DFT results

[DFT (r2SCAN)] SnZnSi2O7 (C2): cell volume = 248.4 Å³, number of formula units Z = 2, volume per atom = 11.29 Å³
[DFT (PBE)] Pb2SeS (P4/mmm): unit-cell volume = 115.8 Å³, number of formula units Z = 1